Task: estimate the r²SCAN result for CuRh2Ge (P4/mmm).
Answer: unit cell volume (4 atoms) 52.52 Å³

Q: What does r2SCAN+U give for WGdBa2O6 (C2/m)?
A: The unit cell volume is 304.6 Å³ and the number of atoms in the cell is 20.

Q: What does PBE give for GeSi5C6 (P31m)?
A: The unit cell volume (Z = 1) is 129.9 Å³.

Task: estimate the HSE06 result for Sn2LaMg (P4/mmm).
Answer: unit cell volume 106.8 Å³ and number of formula units Z 1

Q: What does MACE-MPA-0 (machine-learned potential) give for MnV2Ti2 (I4/mmm)?
A: The unit cell volume is 139.6 Å³ and the number of formula units Z is 2.

Task: estimate the HSE06 result for Ge2BiInTe5 (Cm).
Answer: unit cell volume (Z = 2) 586.0 Å³

Q: What does r²SCAN give for V3Ru4Si (R-3m)?
A: The unit cell volume (hexagonal axes, 24 atoms) is 313.7 Å³.

Q: What does r2SCAN+rVV10 give for Bi5O7Br (Cmce)?
A: The unit cell volume is 1946 Å³ and the number of atoms in the cell is 104.

Q: What does r²SCAN give for Mn2NiSe4 (Fd-3m)?
A: The unit cell volume (56 atoms) is 1122 Å³.

Q: What does PBEsol give for Pt4Ge (I4/mmm)?
A: The unit cell volume (Z = 4) is 317.6 Å³ and the volume per atom is 15.88 Å³.

Q: What does r²SCAN give for ReTaC2 (P-6m2)?
A: The unit cell volume is 42.52 Å³ and the number of atoms in the cell is 4.

Task: estimate the revPBE result for CaSnO3 (Pnma).
Answer: unit cell volume 261.6 Å³ and number of atoms in the cell 20